First-principles data

Formula  Symmetry  System  Theory  Remark  Result
Ti2Mo2C3  R3m, No. 160  -  MACE-MPA-0 (machine-learned potential)  without LO-TO splitting  highest Γ-point phonon frequency 588 1/cm
ScZrGe  P4/nmm, No. 129  -  PBEsol  -  DOS within ~0.2 eV of EF 0.786 states/eV per atom; free-carrier plasma energy averaged over all directions 3.342 eV; basal-plane Drude plasma energy ħω_p 3.706 eV; Drude plasma frequency for light polarized along c 2.456 eV; mean ρ0 × λ over crystal directions 15.51 10⁻¹⁶ Ω m²; in-plane ρ0 × λ (⊥ c) 12.98 10⁻¹⁶ Ω m²
Ta2Ag  I4/mmm, No. 139  -  AM05  without LO-TO splitting  highest Γ-point phonon frequency 178 1/cm
Mg3MoO6  R3, No. 146  -  r2SCAN  signs depend on the cell's orientation  SHG coefficient d33 6.30 pm/V; SHG coefficient d31 -2.15 pm/V; SHG coefficient d11 1.26 pm/V; SHG coefficient d22 -0.52 pm/V
Ba2GaSe3  C2/m, No. 12  -  r2SCAN  -  enthalpy of formation -1.79 eV atom⁻¹
TmSc2In3Se6  C2/m, No. 12  -  r2SCAN+rVV10  -  atomic volume 25.7 Å³ per atom
Zr2FePdBi2  I-42d, No. 122  -  r2SCAN  -  electron occupation of the 4d subshell per zirconium atom 3.1; DOS-weighted average of E − E_VBM over occupied Zr 4d states -1.99 eV; electron occupation of the 3d subshell per iron atom 7.1; DOS-weighted average of E − E_VBM over occupied Fe 3d states -0.94 eV; electron occupation of the 4d subshell per palladium atom 9.2; DOS-weighted average of E − E_VBM over occupied Pd 4d states -4.03 eV
BaAg2MgV2O8  P-3, No. 147  -  r2SCAN  -  band center of the strongest IR absorption 782 1/cm; integrated IR intensity (strongest peak) 4600 km/mol; infrared intensity sum 9605 km/mol; largest ωLO among the polar modes 930 1/cm
amorphous W-Y-Zr-Al (20 at.% Y, 17 at.% Zr and 12 at.% Al, balance W)  -  -  r2SCAN  a learned potential made the glass; this method failed its lab check  thermal conductivity κ at 600 K 8.74 W/(m·K)
TiV2Mn  Immm, No. 71  (100) slab, 4.4 Å film  r2SCAN  doubtful  net magnetic moment μ 1.29 μB per atom
YMn2Al2C  P4/mmm  -  r2SCAN + SOC  -  orbital moment per C atom (M ∥ c) -0.002 μB; C orbital moment for magnetization along the a axis 0.001 μB
LaCu13  Fm-3c  -  r2SCAN  -  reflectance dip wavelength 510 nm; minimum reflectance of the dip 56 %
Ba3AsCl3  Pm-3m, No. 221  -  PBEsol  -  lowest Γ-point phonon frequency excluding acoustic modes (imaginary reported as negative) 38.44 1/cm; birefringence n∥ − n⊥ relative to the optic axis 0.000
Sr2MnCrO6  P4/mmm, No. 123  -  r2SCAN+U  -  mean atoms-in-molecules (AIM) charge on Sr 1.62 e; mean atoms-in-molecules (AIM) charge on Mn 2.02 e; mean atoms-in-molecules (AIM) charge on Cr 2.05 e; mean atoms-in-molecules (AIM) charge on O -1.22 e
Sr2CoHfO6  Fm-3m, No. 225  -  r2SCAN+U  -  distance between the nearest cobalt and oxygen atoms 1.87 Å; distance between the nearest hafnium and oxygen atoms 2.05 Å; distance between the nearest strontium and oxygen atoms 2.77 Å
MgZn2Se3  Cc, No. 9  Se-site F (F_Se), site 4a at 0.37 0.41 0.12  r2SCAN with HSE06 band edges  -  (+1/−1) CTL above the VBM 2.19 eV; (+1/−1) CTL below the CBM 0.60 eV
Sc4ZrPd5  P4/mmm, No. 123  -  r2SCAN  -  enthalpy of formation -0.84 eV atom⁻¹
ordered Ta0.25Nb0.75Ir  Pmma, No. 51  -  r2SCAN  -  zz component of the Ta electric-field-gradient tensor in its principal axis system -7.46 ×10²¹ V/m²; Ta quadrupolar coupling constant CQ (absolute value) 572 MHz; Ta NQR frequency ν_NQR (highest line) 112 MHz
CuPd2  I4/mmm, No. 139  -  PET-OMAD-S (machine-learned potential)  -  Voigt–Reuss–Hill shear modulus 50.81 GPa; E_VRH 139.2 GPa; elastic tensor component C11 260.3 GPa; elastic tensor component C12 111.7 GPa; elastic tensor component C13 167.8 GPa; elastic tensor component C33 195.9 GPa
perovskite scandium chromite  -  Cr 2p3/2 core level  r2SCAN+U  -  VBM-referenced binding energy (BE) 577.26 eV
Cs2SeCl4  I4/mmm, No. 139  -  r2SCAN+rVV10  -  zz component of the Cs electric-field-gradient tensor in its principal axis system -4.27 ×10²¹ V/m²; asymmetry parameter of the electric field gradient at Cs 0.00; Cs quadrupolar coupling constant CQ (absolute value) 0.354 MHz; Cs NQR frequency ν_NQR (highest line) 0.076 MHz; zz component of the Se electric-field-gradient tensor in its principal axis system -108 ×10²¹ V/m²; asymmetry parameter of the electric field gradient at Se 0.00
Sr5LaZn6  Cmmm  -  r2SCAN  -  bare Drude plasma energy 3.48 eV; minimum Drude plasma frequency over polarization directions 2.85 eV; lowest plasmon energy ħω_pl 10.09 eV; plasmonic figure of merit −ε′/ε″ at 633 nm 0.55; opaque-surface solar absorptance α_sol 33 %; luminous transmittance T_lum for a 10 nm thin film 37 %
cubic InP(110)/HfO2(110) (Pca2_1) interface  -  -  r2SCAN+rVV10  -  separation work 0.879 J/m²; minimum interfacial distance 2.19 Å; interface dipole potential 1.12 eV
cubic perovskite rubidium manganese fluoride  -  -  r2SCAN+U  -  Mn spin magnetic moment ms 4.26 μB
Pd3Se4  Fd-3m, No. 227  -  r2SCAN  -  mean atoms-in-molecules (AIM) charge on Pd 0.24 e; mean atoms-in-molecules (AIM) charge on Se -0.18 e
NbV2Si6  C222, No. 21  -  r2SCAN  -  plasma frequency 2.95 eV; root-mean-square Fermi velocity 3.02 ×10⁵ m/s; ρ·λ 19.1 ×10⁻¹⁶ Ω m²; lowest free-carrier plasma energy 2.55 eV; highest plasma frequency ωp in any direction 3.58 eV; resistivity × MFP along the best axis 18.3 ×10⁻¹⁶ Ω m²
Li3MnF5  P-1, No. 2  -  r2SCAN+U  -  ΔE to next VB (same spin) 0.32 eV; separation of the valence-band edges of the two spin channels 0.27 eV
In4(P2S6)3  P2_1/c, No. 14  -  r2SCAN+rVV10  -  CBM effective mass 0.42 m₀
LiYBr4  P2/m, No. 10  +1% uniaxial strain along [010]  r2SCAN+D3(BJ)  -  energy difference ΔE with respect to the unstrained lattice 0.395 meV atom⁻¹; uniaxial tensile stress (negative in compression) 0.429 GPa
Sr2PdGa3  P-6m2, No. 187  -  HSE06  -  DOS within ~0.2 eV of EF 0.601 states/eV per atom
Mg2Cr3TiS8  R-3m, No. 166  (01-15) slab  r2SCAN  -  surface energy per unit area 0.81 J/m²
HBr phase III  Cmc21  at 1 GPa  LDA  -  lowest Γ-point phonon frequency excluding acoustic modes (imaginary reported as negative) 56.64 1/cm